trigonal Ba$_{5}$O$_{14}$V$_{5}$ (P$\bar{3}$m1), (01$\bar{1}$1) surface plane, terminated by Ba over O, from the bulk band edges
functional: r2SCAN
surface electron affinity: 1.78 eV

orthorhombic Mg$_{3}$O$_{8}$V$_{2}$ (Cmce), (010) surface plane, terminated by a half layer of MgO$_{2}$ over VO$_{2}$, from the bulk band edges
functional: r2SCAN
surface electron affinity: 5.06 eV

monoclinic Sn$_{5}$SrTe$_{6}$ (C2/m), (010) surface plane, 13.5-Å-thick slab
functional: HSE06
surface electron affinity: 4.14 eV

monoclinic As$_{5}$Ga$_{6}$P (Cm), (010) surface plane, 11.9-Å-thick slab
functional: HSE06@PBE
surface electron affinity: 3.75 eV

wollastonite-2M (CaO$_{3}$Si), (100) surface plane, terminated by O over Si, 2 O and O, from the bulk band edges
functional: r2SCAN
surface electron affinity: 2.73 eV

monoclinic Se$_{3}$Tl$_{2}$Zr (P2$_{1}$/m), (010) surface plane, 6.0-Å-thick slab
functional: r²SCAN+rVV10
surface electron affinity: 3.81 eV

monoclinic CaI$_{6}$Th (C2/m), 2D sheet, 1L
functional: HSE06+D3(BJ)
surface electron affinity: 3.36 eV

triclinic C$_{2}$CuN$_{2}$S$_{2}$ (P$\bar{1}$), (001) surface plane, terminated by S over C, from the bulk band edges
functional: HSE06
surface electron affinity: 4.68 eV

monoclinic C$_{4}$RuSr$_{3}$ (C2/m), (010) surface plane, 7.5-Å-thick slab
functional: PBEsol
surface electron affinity: 1.03 eV

tetragonal FeGa$_{2}$Se$_{4}$ (P$\bar{4}$2m), (001) surface plane, terminated by a half layer of Fe over 2 Se, from the bulk band edges
functional: r2SCAN
surface electron affinity: 5.10 eV

trigonal InSiTe$_{3}$ (P$\bar{3}$1m), 2D sheet, 2-layer-thick film
functional: r²SCAN+D4
surface electron affinity: 4.46 eV

CsCN7 (P212121), (111) surface, ending in half a plane of N over half a plane of N, CN (out of CN2), CsN (out of CsN2) and 2 N, from the bulk band edges
functional: r2SCAN
surface electron affinity: 2.58 eV